Simulation summary

* B11 ZrAg (space group P4/nmm): SCAN unit cell volume 79.36 Å³, number of formula units Z 2, volume per atom 19.84 Å³
* Ag2TeO4 (silver(I) tellurate) (space group Fddd, #70): DFT-r2SCAN conventional cell volume (Z = 8) 863.5 Å³
* MnPt5 (space group P4/mmm, #123): OFR2 (remark: not the ground state) unit-cell volume 89.13 Å³, number of atoms in the cell 6
* Si3Ge3N8 (space group Pm): DFT-PBEsol unit cell volume 159.3 Å³, number of formula units Z 1
* RuCaBaO4 (space group I4mm, #107): MACE-MPA-0 (machine-learned potential) volume of the conventional unit cell (Z = 2) 201.0 Å³, volume per atom 14.36 Å³
* WZn6TeN8 (space group Pm, #6): DFT-PBE conventional cell volume 207.3 Å³, number of atoms in the cell 16, volume per atom 12.96 Å³
* CuRb3O2 (space group P21/c, #14): DFT-r2SCAN conventional cell volume (24 atoms) 566.9 Å³
* orthorhombic mercury monoxide: DFT (LDA) (remark: doubtful: it relaxed to a cell whose proportions differ from the given one's by over 8%) conventional cell volume (8 atoms) 110.5 Å³
* Pb2Se4H2 (space group P1, #1): r2SCAN+rVV10 volume of the conventional unit cell (8 atoms) 199.1 Å³
* Fe6TiP4 (space group P-6m2, #187): DFT-r2SCAN cell volume (Z = 1) 127.9 Å³, volume per atom 11.63 Å³
* In2Te (space group Cmcm): r2SCAN+SOC volume of the unit cell 368.1 Å³, number of formula units Z 4, volume per atom 30.67 Å³
* Cu4NiPd (space group P4/mmm, #123): DFT-r2SCAN conventional cell volume 71.21 Å³, number of formula units Z 1
* Mo4Nb3 (space group R-3m, #166): DFT-r2SCAN volume of the conventional unit cell (hexagonal axes) 347.8 Å³, number of atoms in the cell 21, volume per atom 16.56 Å³
* Ga2Sr6O (space group Fm-3m, #225): DFT-HSE06 conventional cell volume 1175 Å³, number of atoms in the cell 36, volume per atom 32.64 Å³
* AlAu3Ni4 (space group Fmmm, #69): EAM (force field) volume of the conventional unit cell (Z = 4) 450.3 Å³
* NiMo6Se8 (space group R-3, #148): MACE-MPA-0 (machine-learned potential) unit cell volume (hexagonal axes) 912.6 Å³, number of atoms in the cell 45, volume per atom 20.28 Å³